| Formula | Space group | Functional | Result |
|---|---|---|---|
| IrK₂At₆ | P4/mnc, No. 128 | r2SCAN+rVV10 | cell volume V 698.0 Å³; number of atoms in the cell 18 |
| Cs6OCl4 | R-3c | r2SCAN+rVV10 | cell volume V (hexagonal axes) 2468 Å³; number of atoms in the cell 66; volume per atom 37.39 Å³ |
| CoNbSi | Pnma, No. 62 | r2SCAN | cell volume V 158.2 Å³; number of formula units Z 4 |
| TiGeSe | P4/nmm, No. 129 | LDA | cell volume V (Z = 2) 96.80 Å³ |
| Al₄CoRh₂Pt | C2/m, No. 12 | PET-OMat-S (machine-learned potential) | cell volume V 214.6 Å³; number of atoms in the cell 16 |
| SnMgRb₂Se₂S₂ | P4̄2₁m, No. 113 | r2SCAN+rVV10 | cell volume V (Z = 2) 447.8 Å³; volume per atom 27.99 Å³ |
| perovskite-type Rh₃CeB | - | PBEsol | cell volume V 72.92 Å³; number of formula units Z 1 |
| AlB2-type NbB2 | P6/mmm | BEEF-vdW | cell volume V (3 atoms) 27.87 Å³ |
| BaGeSi | P6̄m2, No. 187 | vdW-DF3-opt2 | cell volume V 79.76 Å³; number of atoms in the cell 3 |
| Cu₂BaO₂ | I4₁/amd, No. 141 | r2SCAN | cell volume V 329.8 Å³; number of formula units Z 4 |
| BaHf2As2 | I4/mmm | PBEsol | cell volume V 247.7 Å³; number of atoms in the cell 10; volume per atom 24.77 Å³ |
| TaZr2MoP4 | Pmm2 | AM05 | cell volume V (8 atoms) 131.3 Å³; volume per atom 16.41 Å³ |
| Zn₄Cd₃Te₇ | R3m, No. 160 | HSEsol+SOC | cell volume V (hexagonal axes, 42 atoms) 1280 Å³ |
| IrTiGe | P6̄m2, No. 187 | MACE-MPA-0 (machine-learned potential) | cell volume V 45.42 Å³; number of atoms in the cell 3 |
| bismuth dioxide | I4₁/amd, No. 141 | PBEsol | cell volume V (12 atoms) 211.3 Å³ |
| MnAlSi | I4mm | PBE | cell volume V (Z = 2) 73.26 Å³; volume per atom 12.21 Å³ |
| NaYSi₂O₈H₄ | P1, No. 1 | r2SCAN+rVV10 | cell volume V (16 atoms) 149.3 Å³; volume per atom 9.330 Å³ |
| SnTiS₂Se₂ | P3m1, No. 156 | PBE+D3(BJ) | cell volume V (Z = 1) 132.3 Å³ |
| Mg2MoN3 | C2/c | HSE06 | cell volume V (24 atoms) 279.7 Å³ |
| PbMgCs₂S₄ | I4̄2m, No. 121 | HSE06 | cell volume V (Z = 2) 498.2 Å³ |
| HfIn₂CdO₆ | R3, No. 146 | r2SCAN | cell volume V (hexagonal axes) 388.1 Å³; number of formula units Z 3 |
| HfInAgS₄ | Imma, No. 74 | r2SCAN | cell volume V (Z = 4) 629.4 Å³; volume per atom 22.48 Å³ |
| Ta3NbAl4 | I4/mmm | PBE | cell volume V 269.0 Å³; number of atoms in the cell 16 |
| zirconium silicate | Cmmm, No. 65 | PBEsol | cell volume V 123.5 Å³; number of formula units Z 2; volume per atom 10.30 Å³ |
| antimony trifluoride | Ama2, No. 40 | PET-OMAD-S+D3(BJ) (machine-learned potential) | cell volume V 241.4 Å³; number of formula units Z 4 |
| In₃AgK₂Se₆ | C2/c, No. 15 | LDA | cell volume V (Z = 8) 2721 Å³ |
| Li2SiS3 | Cmc21 | PBEsol | cell volume V 461.7 Å³; number of atoms in the cell 24 |
| Ag6Ga | C2/m | PBEsol | cell volume V 231.2 Å³; number of atoms in the cell 14 |
| ZnCuPt₂ | P4/mmm, No. 123 | r2SCAN | cell volume V 55.16 Å³; number of atoms in the cell 4 |
| NiBaSi₂ | R3̄m, No. 166 | r2SCAN | cell volume V (hexagonal axes, Z = 3) 246.8 Å³ |
| CoZrSi | P6̄2m, No. 189 | PBEsol | cell volume V 129.2 Å³; number of atoms in the cell 9 |
| CaCuBi | P-62m | PET-MAD-S 1.6 (machine-learned potential) | cell volume V 212.2 Å³; number of formula units Z 3; volume per atom 23.57 Å³ |